DFT results

amorphous Si42Hf32Ge26 oxide
functional: r²SCAN+rVV10
remark: a learned potential made the glass; the cells have voids
harmonic heat capacity (500 K): 0.522 J/(g K)
harmonic heat capacity (600 K): 0.548 J/(g K)

(110) MgGeP₂ surface (space group I4̄2d, #122)
functional: r²SCAN
surface energy: 0.82 J/m2

β-Ga₂O₃, Ca-on-Ga substitution next to an O monovacancy (Ca_{Ga}–V_{O})
functional: HSE06
binding energy (positive if they attract) (Ca_Ga(+1) + v_O(+2) → Ca_Ga–v_O(+3)): 0.47 eV
binding energy (positive if they attract) (Ca_Ga(0) + v_O(+2) → Ca_Ga–v_O(+2)): 0.63 eV
binding energy (positive if they attract) (Ca_Ga(-1) + v_O(+2) → Ca_Ga–v_O(+1)): 1.03 eV
binding energy (positive if they attract) (Ca_Ga(-1) + v_O(0) → Ca_Ga–v_O(-1)): 0.50 eV

Bi₂Ti, (101) slab, ca. 9 Å thick
functional: PBEsol
work function: 4.04 eV

Heusler AlZrCu₂
functional: r²SCAN
shear modulus: 56 GPa
Young's modulus: 148 GPa

zinc-blende SiGe (space group F-43m), Sn on Ge's site next to a vacancy of Ge, an ordered alloy
functional: HSE06
remark: Sn_Ge–v_Ge(-1) can rearrange into a lower defect; Sn_Ge–v_Ge(-2) can rearrange into a lower defect
transition level above valence band (-1/-2): 0.98 eV
transition level below conduction band (-1/-2): 0.12 eV

ZnBe2Se3 (space group Cc), F on Se's site, site 4a at 0.14 0.1 0.39
functional: HSE06
transition level above valence band (+1/-1): 2.08 eV
transition level below conduction band (+1/-1): 1.46 eV

UKRbF₆ (space group P3̄1c, #163)
functional: r²SCAN+U shifted to the HSE06 gap
onset of direct absorption at 1 per μm: 6.18 eV
calculated onset above band gap: 2.54 eV
onset of direct absorption at 10 per μm: 6.70 eV
direct absorption at 589 nm: 0.00 per μm
efficiency of an ideal solar cell 0.5 μm thick by direct absorption: 0.0 %

TaGd₂O₅ (space group C2/m, #12)
functional: r²SCAN
calculated band gap: 1.19 eV

CoFeZrSc (space group F4̄3m, #216)
functional: r²SCAN
electrons per atom (filled shells, Co 3d): 7.8
band centre from the Fermi level (filled shells, Co 3d): -2.04 eV

AgSr₆N (space group C2/m, #12)
functional: r²SCAN+rVV10
log moment slope with log volume: 0.04
hydrostatic bulk modulus: 18.1 GPa

KGaW2O8 (space group P-3m1)
functional: r²SCAN
electron density of states mass: 10 m_e
effective density of conduction states at 300 K: 8e+20 per cm³
distance to the next conduction band: 0.08 eV
hole mass: 2.9 m_e
hole density of states mass: 8.1 m_e
effective density of valence states at 300 K: 5.8e+20 per cm³